When R-3m Ba2NF(0001) on Pnma GeSe(100) is calculated with r2SCAN+rVV10, the work of separation (WoS) is 0.45 J m⁻², the minimum distance across the interface d_min is 2.24 Å and the interface dipole potential is -0.83 eV.